First-principles data

With DFT-r2SCAN, we obtain for the (001) surface of Mn2Co4GeSi in P4/mmm a surface energy of 2.3 J/m².
With r²SCAN+rVV10, we obtain for P6322 SrTa4O11(10-12) on F-43m BeS(110) a work of separation of 0.978 J/m², a shortest distance across of 1.54 Å and an interface dipole of -2.11 eV.
Calculations on cobalt monoboride in #62 (-3% isotropic strain within the (010) plane) with r²SCAN+rVV10 yield a theoretical band gap of 0.0 eV. Experiment gives unstrained CoB (Pnma) a band gap of 0 eV (a metal, no gap).
With r²SCAN+rVV10, we obtain for cubic MgS(100) on a tetragonal SrWO4(112) substrate, lattice match 2 a work of separation of 0.763 J/m², a shortest distance across of 1.95 Å and an interface dipole of 0.426 eV.
With r²SCAN+U, we obtain for Mn3SnO8 in #186 (temperature: 600 K) a lattice thermal conductivity of 12 W/(m K), an isotopically pure lattice thermal conductivity of 12 W/(m K), a lattice thermal conductivity in 100 nm grains of 6.8 W/(m K), a lattice thermal diffusivity of 3.4 mm²/s, an isochoric heat capacity of 3.42 MJ/(m³ K) and a heat capacity weighted anharmonic linewidth percent of frequency of 1.3.
With DFT-r2SCAN, we obtain for LaBiAl2O6 in #44 (temperature: 600 K) a lattice thermal conductivity (a) of 2.8 W/(m K), a lattice thermal conductivity (b) of 2.6 W/(m K) and a lattice thermal conductivity (c) of 2.6 W/(m K).
With PET-OMAD-S (machine-learned potential), we obtain for Pd5SnP in #123 an energy of formation of -0.6 eV per atom.
With DFT-r2SCAN, we obtain for Ba2PdZn4Ga3 in #115 a resistivity times mean free path along worst axis of 33.6 ×10⁻¹⁶ Ω m².
Calculations on Sr2MnZrS5 in #36 with r²SCAN and PBEsol+U yield a highest polar longitudinal frequency of 359 cm-1.
With DFT-HSE06, we obtain for SrS3O9 in #4 an electronic permittivity of 2.42, a refractive index of 1.55, a birefringence of 0.065, a reflectance below the gap of 0.047 and an electronic polarisability of 14.6 Å³ per formula unit.
With DFT-r2SCAN, we obtain for Ti3Nb3Si4 in #38 an elastic constant (C11) of 291 GPa, an elastic constant (C12) of 116 GPa, an elastic constant (C13) of 112 GPa, an elastic constant (C22) of 354 GPa, an elastic constant (C23) of 98.9 GPa and an elastic constant (C33) of 342 GPa.
With DFT-r2SCAN, we obtain for Ag8SF6 in #148 (ε_biax = +1.5% in the (10-10) plane, all other strains zero) a lowest optical phonon at the zone centre (negative if imaginary) of 31.02 cm⁻¹.
With DFT (LDA), we obtain for the (110) surface of anatase TiO2 in I41/amd (5.3 Å film) a surface electron affinity of 4.7 eV. In the lab, TiO2 (anatase, I41/amd) shows a surface electron affinity of 3.9 eV.
Calculations on amorphous As33Se67 with r²SCAN+rVV10 (remark: a learned potential made the glass; its conductivities tend to be high) yield a Cahill-Pohl minimum thermal conductivity at 300 K of 0.25 W/(m K), a Cahill-Pohl minimum thermal conductivity at high temperature of 0.26 W/(m K), a longitudinal speed of sound of 2.14 km/s and a transverse speed of sound of 1.12 km/s.
Calculations on the (010) face of Pt3In2Sb in #63 (10.6 Å thin film) with DFT-r2SCAN yield a surface energy of 1.0 J/m².
Calculations on cubic barium zirconium oxide in #221 (uniaxial strain ε = -1% along [001]) with TASK yield a theoretical band gap of 4.4 eV. Experimentally, unstrained BaZrO3 (cubic perovskite, Pm-3m) has a band gap of 5.3 eV.
With DFT-r2SCAN, we obtain for YAu in #62 a states at the Fermi level of 0.85 per eV per atom.
With r²SCAN+U+rVV10, we obtain for HgInVCl6 in #5 a mean electron mass of 15.00 electron masses.
Calculations on Ca vacancy in Ca5ZnO6 in C2/m (site 2a at 0 0 0) with r²SCAN with HSE06 band edges (remark: further charges may be stable) yield a transition level above valence band (-1/-2) of 1.12 eV and a transition level below conduction band (-1/-2) of 4.02 eV.
With r²SCAN+rVV10, we obtain for GeAs2Se4 in #166 a hole mass (in the ab plane) of 0.39 m_e and a hole mass (along c) of 0.25 m_e.
With DD-RSH-CAM, we obtain for a silicon dopant on an aluminum site in rhombohedral BiAlO3 in #161 a transition level above valence band (+1/0) of 4.69 eV and a transition level below conduction band (+1/0) of 0.00 eV.
Calculations on a nickel dopant on a germanium site in post-perovskite magnesium metagermanate (on 1 of 6 sublattice sites) with DFT-PBEsol yield a substitution energy of 3.1 eV.
Calculations on a tantalum-on-silver antisite defect in Ag2Ta4O11 in #167 (in equilibrium with the competing phases the host would decompose into) with r²SCAN with HSE06 band edges (remark: further charges may be stable) yield a formation energy with Fermi level at valence band top (charge +4) of -4.62 eV and a formation energy with Fermi level at valence band top (charge +2) of 2.76 eV.
Calculations on C2H12FeN10O6 in #2 with r²SCAN+rVV10 yield an electrons per atom (filled shells, Fe 3d) of 5.9, a band centre from the Fermi level (filled shells, Fe 3d) of -4.57 eV, an electrons per atom (filled shells, C 2p) of 1.6, a band centre from the Fermi level (filled shells, C 2p) of -6.23 eV, an electrons per atom (filled shells, O 2p) of 5.0 and a band centre from the Fermi level (filled shells, O 2p) of -6.03 eV.
With r²SCAN+rVV10, we obtain for amorphous Hf90Al5La5 oxynitride with 50% N (remark: a learned potential made the glass) a harmonic heat capacity (100 K) of 0.111 J/(g K), a harmonic heat capacity (150 K) of 0.160 J/(g K), a harmonic heat capacity (200 K) of 0.199 J/(g K), a harmonic heat capacity (250 K) of 0.229 J/(g K), a harmonic heat capacity (300 K) of 0.251 J/(g K) and a harmonic heat capacity (400 K) of 0.280 J/(g K).
Calculations on Hf5ScRu4Ni2 in I4/mmm with DFT-HSE06 yield a density of states within about 0.4 eV of the Fermi level of 0.451 states/eV per atom and an energy of mixing from Sc3Ru2Ni and Hf3Ru2Ni in the P4/mmm structure of -20.70 meV/atom.
With DFT-r2SCAN, we obtain for Ba2SrSeO6 in #225 a lowest optical phonon at the zone centre (negative if imaginary) of 66.21 cm⁻¹, a mean lattice thermal conductivity at 300 K of 3.765 W/(m K) and a mean lattice thermal conductivity at 300 K with a single isotope of each element of 3.802 W/(m K).
With r²SCAN+D3(BJ), we obtain for C14H10N4O4 in P-1 (remark: doubtful) a mean electron mass of 4.36 electron masses.
Calculations on La5Ge2P2 in #64 with r²SCAN+rVV10 yield a unscreened plasma energy of free electrons of 1.85 eV, a least unscreened plasma energy over polarisations of 1.61 eV, a lowest plasmon of 13.98 eV, a sunlight absorbed by an opaque piece of 56 %, a daylight through a 10 nm film of 37 % and a width of hyperbolic range of 0.00 eV.
With PET-OMat-S (machine-learned potential), we obtain for HfPtNiZn in #216 (-1% isotropic strain within the (111) plane) an energy relative to the unstrained cell of 1.555 meV/atom and a mean in-plane stress, positive in tension of -1.435 GPa.
Calculations on Ag7Zn2GaSn2 in #65 with DFT-r2SCAN yield a width of hyperbolic range of 0.00 eV and a mean interband ε2 from 800 to 2500 nm of 51.
Calculations on the (010) surface of ScInTe3 in Cmc21 (ending in Te over Te and In) with r²SCAN+rVV10 yield a cleavage energy of 16.9 meV/Å² and a tensile surface stress averaged over directions of 0.0 N/m.